| compound | space group | theory | electronic heat capacity coefficient γ [mJ/(mol K²)] |
|---|---|---|---|
| TaCoCu2Al4 | P4/mmm, No. 123 | PBEsol+DMFT | 13.984 |